## LiAu2Cd (#119)
DFT (r2SCAN) results
volume of the conventional unit cell: 136.8 Å³
number of atoms in the cell: 8

## LaAu6 (#15)
DFT-PBEsol results
unit cell volume: 543.5 Å³
number of atoms in the cell: 28

## γ-NaFeO2
PBE+U results
unit-cell volume (16 atoms): 231.0 Å³

## CaVSb2O8 (#65)
r²SCAN+U results
unit cell volume (24 atoms): 284.4 Å³

## Nb2CN (Imma)
DFT-PBE results
cell volume: 353.7 Å³
number of formula units Z: 8

## TaWCN (#156)
optB88-vdW results
volume of the unit cell: 43.04 Å³
number of atoms in the cell: 4

## K2NaOBr (#123)
GAM results
cell volume: 133.1 Å³
number of atoms in the cell: 5

## CuSe3Br (Pmna)
OFR2 results
conventional cell volume: 499.8 Å³
number of atoms in the cell: 20

## BaAu4Bi2 (#166)
DFT-PBE results
cell volume V (hexagonal axes, 21 atoms): 589.7 Å³

## Zr6NiTe2 (#189)
PET-OMat-S (machine-learned potential) results
unit cell volume (9 atoms): 192.5 Å³

## BaLaCu2Sn2 (#164)
DFT-PBEsol results
unit cell volume (6 atoms): 156.3 Å³

## W2RuPt (#123)
HSE03 results
cell volume V (4 atoms): 59.22 Å³

## LiAlTe2 (#122)
PBE+D3(BJ) results
unit cell volume: 461.5 Å³
number of atoms in the cell: 16
volume per atom: 28.84 Å³

## Li3PSe2S2 (Fmm2)
PET-OMat-S+D3(BJ) (machine-learned potential) results
cell volume V: 643.6 Å³
number of formula units Z: 4
volume per atom: 20.11 Å³

## TaRuSi (#46)
DFT-PBEsol results
cell volume: 519.0 Å³
number of formula units Z: 12

## MoAg (P4/nmm)
DFT-PBE results
unit cell volume: 68.50 Å³
number of atoms in the cell: 4
volume per atom: 17.12 Å³

## VWNbC3 (#44)
DFT (r2SCAN) results
unit cell volume: 122.7 Å³
number of formula units Z: 2

## Heusler FeCo2Ge (#225)
DFT (r2SCAN) results
unit-cell volume: 185.5 Å³
number of formula units Z: 4

## AgHTa2O6 (#146)
DFT-PBE results
unit cell volume (hexagonal axes, 30 atoms): 387.8 Å³

## HfCoP (#62)
DFT-PBEsol results
volume of the conventional unit cell (Z = 4): 158.4 Å³

## CsIrS2 (#166)
WC results
unit-cell volume (hexagonal axes): 260.3 Å³
number of formula units Z: 3

## ThGeTe (#139)
AM05 results
cell volume: 314.6 Å³
number of formula units Z: 4

## Fe2Pt3Ni3 (P4mm)
PET-OMat-S (machine-learned potential) results
conventional cell volume (8 atoms): 104.3 Å³

## NaBi7Cu7RuO8Se8 (#6)
DFT (r2SCAN) results
volume of the unit cell (Z = 1): 569.3 Å³